At the r2SCAN level, In2GeS4 (Pnma) (at 300 K) shows a 50% quantile of the κL-weighted phonon frequency distribution of 36 1/cm and a 90% quantile of the κL-weighted phonon frequency distribution of 95 1/cm.
According to r2SCAN, MoPt2-type VPt2 (Immm) (at 600 K) has a 50% quantile of the κL-weighted phonon frequency distribution of 77 1/cm and a 90% quantile of the κL-weighted phonon frequency distribution of 166 1/cm.
According to r2SCAN, Ti6O11(OH)2 (C2/m) (at 300 K) has a 50% quantile of the κL-weighted phonon frequency distribution of 69 1/cm and a 90% quantile of the κL-weighted phonon frequency distribution of 257 1/cm.
According to r2SCAN, Ca3MoN4 (Pmn2_1) (at 300 K) has a 50% quantile of the κL-weighted phonon frequency distribution of 66 1/cm and a 90% quantile of the κL-weighted phonon frequency distribution of 163 1/cm.
According to r2SCAN+rVV10, BaSiAs2 (I-42d) (at 600 K) has a 50% quantile of the κL-weighted phonon frequency distribution of 45 1/cm and a 90% quantile of the κL-weighted phonon frequency distribution of 145 1/cm.
According to r2SCAN, MgInAlF6 (P312) (at 300 K) has a 50% quantile of the κL-weighted phonon frequency distribution of 142 1/cm and a 90% quantile of the κL-weighted phonon frequency distribution of 337 1/cm.
According to r2SCAN+rVV10, PdSiS3 (C2/m) (at 300 K) has a 50% quantile of the κL-weighted phonon frequency distribution of 76 1/cm and a 90% quantile of the κL-weighted phonon frequency distribution of 192 1/cm.
At the r2SCAN level, fergusonite LuTaO4 (C2/c) (at 300 K) shows a 50% quantile of the κL-weighted phonon frequency distribution of 65 1/cm and a 90% quantile of the κL-weighted phonon frequency distribution of 304 1/cm.